DFT results

compound	space group	theory	result
In3GaSe4	P3m1	PET-OMAD-S+D3(BJ) (machine-learned potential)	conventional cell volume (8 atoms) 210.4 Å³; volume per atom 26.29 Å³
Bi1 Pt2 Te3	P3m1	optB86b-vdW	unit cell volume 153.1 Å³; number of atoms in the cell 6
ScBiAl2O6	P42/mcm	DFT-PBEsol	unit cell volume 201.2 Å³; number of atoms in the cell 20
MgSnN2	P3m1	DFT-PBEsol	cell volume 56.15 Å³; number of formula units Z 1
B3 magnesium sulfide	-	PET-OMat-S (machine-learned potential)	unit cell volume 184.8 Å³; number of formula units Z 4; volume per atom 23.10 Å³
GeSiC2	R3m	SevenNet-l3i5 (machine-learned potential)	conventional cell volume (hexagonal axes) 135.9 Å³; number of formula units Z 3
Cu4Al	P213	DFT-r2SCAN	unit cell volume (20 atoms) 243.8 Å³
YAl3N4	Cmc21	DFT-r2SCAN	unit-cell volume 725.1 Å³; number of atoms in the cell 64